## Sc2N3 [P-3m1]
PBEsol results
remark: doubtful
lowest optical phonon at the zone centre (negative if imaginary): -97.49 cm⁻¹